{"formula": "AgIn3As2Te2", "sg": "P-4m2", "case": "substitutional thallium impurity at the indium site (next to 2 As and 2 Te), 1 in 12", "xc": "r2SCAN", "lattice parameter a [angstrom]": 4.448, "lattice parameter c [angstrom]": 12.71, "mean distance between the dopant and its 4 nearest neighbours [angstrom]": 2.799, "change in average atomic volume [%]": 0.575}